TiGe3C4 in P3m1 by PET-OMAD-S (machine-learned potential) -> lowest zone-center optical phonon frequency (negative if imaginary) 99.35 cm^-1, orientation-averaged phonon thermal conductivity at 300 K 113.5 W m⁻¹ K⁻¹, phonon thermal conductivity κ<sub>ph</sub> in the plane normal to c at 300 K 138.6 W m⁻¹ K⁻¹, phonon thermal conductivity along the c-axis at 300 K 63.28 W m⁻¹ K⁻¹, direction-averaged lattice contribution to the thermal conductivity at 300 K with every element isotopically pure 226.7 W m⁻¹ K⁻¹
orthorhombic Hf<sub>3</sub>InIr<sub>6</sub>Mg<sub>2</sub> in Immm by PET-OMat-S (machine-learned potential) -> lowest zone-center optical phonon frequency (negative if imaginary) 86.48 cm^-1
LaNi2Mg in R-3m by PBEsol -> lowest zone-center optical phonon frequency (negative if imaginary) 90.89 cm^-1, phonon-limited basal-plane resistivity at 300 K 22.19 uOhm cm, phonon-limited electrical resistivity ρ<sub>c</sub> at 300 K 49.97 uOhm cm, electron-phonon mass enhancement parameter λ 0.351, conduction-electron mean free path at 300 K 5.368 nm
monoclinic Be<sub>2</sub>F<sub>5</sub>Rb in C2, [010]–[100] shear strain: +1.5% by r2SCAN -> lowest zone-center optical phonon frequency (negative if imaginary) 57.24 cm^-1, average electronic part of the relative permittivity 1.841, direction-averaged n(0) 1.357; vs measured: unstrained Be2F5Rb (phase not stated): refractive index 1.332 (mean index)
D019 Fe<sub>3</sub>Sn in P6<sub>3</sub>/mmc, [11-20]–[0001] shear strain: +3.6% by SevenNet-0 (machine-learned potential) -> lowest zone-center optical phonon frequency (negative if imaginary) 70.23 cm^-1
YAgOS in R-3m, on the lattice of YAgOSe by r2SCAN -> lowest zone-center optical phonon frequency (negative if imaginary) 63.66 cm^-1
hexagonal vanadium diselenide (VSe<sub>2</sub>) in P6<sub>3</sub>/mmc, at the lattice parameters of VS<sub>2</sub> by BEEF-vdW -> lowest zone-center optical phonon frequency (negative if imaginary) 21.82 cm^-1
stannite copper manganese tin sulfide in I-42m by PBEsol -> lowest zone-center optical phonon frequency (negative if imaginary) 71.54 cm^-1
GaB2NAs2 in P3m1, at 1.5 GPa by PBEsol -> lowest zone-center optical phonon frequency (negative if imaginary) 103.7 cm^-1
orthorhombic cobalt phosphosulfide (CoPS) in Pmn2<sub>1</sub>, +1% [100] uniaxial strain by PBEsol -> lowest zone-center optical phonon frequency (negative if imaginary) 196.9 cm^-1
ZnAl2ZrN4 in Pm by PET-MAD-S 1.6+D3(BJ) (machine-learned potential) -> lowest zone-center optical phonon frequency (negative if imaginary) 142.3 cm^-1
monoclinic Cl<sub>2</sub>HgO<sub>2</sub>Sr<sub>2</sub> in C2/m by r2SCAN -> lowest zone-center optical phonon frequency (negative if imaginary) 36.34 cm^-1, average electronic part of the relative permittivity 3.322, direction-averaged n(0) 1.823
orthorhombic NZr<sub>4</sub> in Cmmm by HISS -> lowest zone-center optical phonon frequency (negative if imaginary) 59.00 cm^-1
hexagonal Co<sub>3</sub>Ge<sub>2</sub>Zn in P6/mmm by MACE-MPA-0 (machine-learned potential) -> lowest zone-center optical phonon frequency (negative if imaginary) 92.05 cm^-1
trigonal Ga<sub>7</sub>InS<sub>2</sub>Se<sub>6</sub> in P3m1, at 1 GPa by rVV10 -> lowest zone-center optical phonon frequency (negative if imaginary) 15.37 cm^-1
monoclinic BaK<sub>4</sub>Se<sub>2</sub>SnTe<sub>2</sub> in Pm by r2SCAN -> lowest zone-center optical phonon frequency (negative if imaginary) 31.88 cm^-1, average electronic part of the relative permittivity 4.212, direction-averaged n(0) 2.052
inverse Heusler CoFe<sub>2</sub>Si in F-43m, biaxial ε<sub>∥</sub> = -0.75%, (001) plane by HSE06 (remark: doubtful: the cells may be in different spin or electronic states, so their differences needn't come from the stated change) -> lowest zone-center optical phonon frequency (negative if imaginary) 226.7 cm^-1
trigonal Ca<sub>2</sub>Cl<sub>2</sub>S in P-3m1 by r²SCAN+D3(BJ) -> lowest zone-center optical phonon frequency (negative if imaginary) 94.92 cm^-1, phonon thermal conductivity κ<sub>ph</sub> in the plane normal to c at 300 K 7.622 W m⁻¹ K⁻¹
tetragonal Cl<sub>5</sub>K<sub>2</sub>Sc in P4/mmm by PET-OMat-S (machine-learned potential) -> lowest zone-center optical phonon frequency (negative if imaginary) -35.03 cm^-1
hexagonal Al<sub>2</sub>PtSc<sub>6</sub> in P-62m by r2SCAN -> lowest zone-center optical phonon frequency (negative if imaginary) 80.82 cm^-1
trigonal Nb<sub>4</sub>S<sub>9</sub>TeZr in P3m1 by HSE06+D3(BJ) -> lowest zone-center optical phonon frequency (negative if imaginary) 23.83 cm^-1
orthorhombic stannous oxide (SnO) in Pmn2<sub>1</sub>, biaxial ε<sub>∥</sub> = +2%, (001) plane by LDA (remark: doubtful: it relaxed to a cell whose proportions differ from the given one's by over 8%) -> lowest zone-center optical phonon frequency (negative if imaginary) 98.15 cm^-1
beta-silver cadmium iodide in I-42m, biaxial ε<sub>∥</sub> = +1.2%, (100) plane by GFN1-xTB (tight binding) -> lowest zone-center optical phonon frequency (negative if imaginary) 36.11 cm^-1
Ag4CaAs2 in R-3m, on the lattice of Ag4CaSb2 by r2SCAN -> lowest zone-center optical phonon frequency (negative if imaginary) -33.18 cm^-1
monoclinic HIK<sub>2</sub>Se in P2<sub>1</sub>/m by r2SCAN -> lowest zone-center optical phonon frequency (negative if imaginary) 34.84 cm^-1, average electronic part of the relative permittivity 2.829, direction-averaged n(0) 1.682
tetragonal AlBaCdPt<sub>2</sub> in I-4m2 by HSEsol -> lowest zone-center optical phonon frequency (negative if imaginary) 66.01 cm^-1
tetragonal yttrium dicarbide in I4/mmm by PET-OMAD-S (machine-learned potential) -> lowest zone-center optical phonon frequency (negative if imaginary) 313.7 cm^-1
Sr2CdSb2 in Cmc21, -0.5% uniaxial strain along [001] by r2SCAN -> lowest zone-center optical phonon frequency (negative if imaginary) 52.17 cm^-1
epsilon1-copper germanide in Pmmn, +3% biaxial strain in (010), no Poisson relaxation by PET-OMAD-S (machine-learned potential) -> lowest zone-center optical phonon frequency (negative if imaginary) 73.08 cm^-1
tetragonal F<sub>4</sub>In<sub>2</sub>Sn in I4/mmm by LDA -> lowest zone-center optical phonon frequency (negative if imaginary) 51.40 cm^-1
monoclinic AuPS<sub>2</sub> in Pm, biaxial ε<sub>∥</sub> = +2%, (100) plane by rVV10 -> lowest zone-center optical phonon frequency (negative if imaginary) 80.73 cm^-1
InGeSb2 in R-3m by PBEsol -> lowest zone-center optical phonon frequency (negative if imaginary) 91.09 cm^-1